DFT results

* YCu2Pb (Fm-3m): DFT (PBEsol) energy of formation -0.2 eV per atom
* Y2SnSe4 (#12): r2SCAN+rVV10 shifted to the HSE06 gap theoretical onset above band gap 0.64 eV, onset of direct absorption at 10 per μm 2.39 eV, direct absorption at 589 nm 4.2 per μm, efficiency of an ideal solar cell 0.5 μm thick by direct absorption 14.9 %
* MgPd9Sb2 (#123): DFT (r2SCAN) reflectance (450 nm) 65 %, reflectance (550 nm) 64 %, reflectance (633 nm) 63 %, reflectance (650 nm) 63 %
* Na2OsO5(O2) (#4): r2SCAN shifted to the HSE06 gap refractive index at 589 nm (perpendicular to the bc plane) 1.77, refractive index at 589 nm (along b) 1.87, refractive index at 589 nm (along c) 2.14
* TiWC2 (#166): DFT (r2SCAN) colour CIELAB (L*) 71, colour CIELAB (a*) 3, colour CIELAB (b*) 3, colour CIELAB (C*) 4
* BaLa2O4 (#62): r2SCAN+rVV10 shear modulus 42 GPa, Young's modulus 108 GPa
* CuAuSn (I4/mmm): DFT (PBEsol) energy of formation -0.1 eV per atom
* (101) BaCo(SeO3)2 surface (#62), outermost layer Ba, subsurface 2 O: r2SCAN+U outer atoms move out from slab middle (Ba) -0.53 Å
* Na3AuO2 (#136): hybrid DFT (HSE06) theoretical least direct gap 3.00 eV, theoretical band gap with spin-orbit coupling 2.92 eV, theoretical least direct gap with spin-orbit coupling 2.92 eV
* GePbC (I-4m2): hybrid DFT (HSE06) (remark: doubtful: it includes the strain energy of another functional's geometry) energy of formation 1.0 eV per atom
* HfRhPtIn (I-4m2): DFT (r2SCAN) field gradient's asymmetry (Hf) 0.00, field gradient Vzz (Rh) -6.75 ×10²¹ V/m², field gradient's asymmetry (Rh) 0.00
* Pb2TmSbO6 (#148): DFT (r2SCAN) (remark: has imaginary modes) most imaginary phonon frequency -12 cm-1, highest phonon frequency 752 cm-1